r2SCAN+rVV10 with HSE06 band edges gives a film of rhombohedral Sr₃V₂O₈(011̄2) on rhombohedral LaAlO₃(101̄4) an Ev(film) - Ev(substrate) of -0.71 eV and an Ec(film) - Ec(substrate) of -0.72 eV. r2SCAN+rVV10 predicts that Bi2Cu2InO4Te2 (space group I4/mmm) has a magnitude of CQ(Cu) of 2.74 MHz, a highest NQR transition frequency for Cu of 1.37 MHz, an electric field gradient (EFG) Vzz at indium nuclei of -0.06 ×10²¹ V/m², an EFG asymmetry (In) of 0.00, a magnitude of CQ(In) of 1.08 MHz and a highest NQR transition frequency for In of 0.180 MHz. r2SCAN predicts that Sr2InSi2 (space group P4/mbm) has an unscreened Drude plasma frequency ħω_p of 3.37 eV, a minimum Drude plasma frequency over polarization directions of 2.56 eV, a lowest plasmon frequency of 12.17 eV, a solar energy absorption of an opaque layer of 49 %, a luminous transmittance of a 10 nm thick film of 25 % and a hyperbolic window width of 0.00 eV. r2SCAN gives monoclinic SrLaO₄ (space group Cm, No. 8) a volume of 16.6 A^3/atom. r2SCAN predicts that monoclinic GaAg₂NaF₆ (space group P2₁/c, No. 14) has an electric field gradient (EFG) Vzz at sodium nuclei of 0.20 ×10²¹ V/m², an EFG asymmetry (Na) of 0.89, a magnitude of CQ(Na) of 0.506 MHz, a highest NQR transition frequency for Na of 0.285 MHz, an electric field gradient (EFG) Vzz at silver nuclei of -2.81 ×10²¹ V/m² and an EFG asymmetry (Ag) of 0.17. r2SCAN gives cubic AlGaPd (space group F4̄3m, No. 216) a density of states at the Fermi level of 0.35 per eV per atom. r2SCAN predicts that Tl2HgSiF6 (space group C2/m) has a calculated direct band gap of 4.00 eV and a calculated energy gap including spin-orbit interaction of 2.89 eV. r2SCAN gives orthorhombic Sn₅Pt₃Mg (space group Imm2, No. 44) a formation energy of -0.57 eV per atom.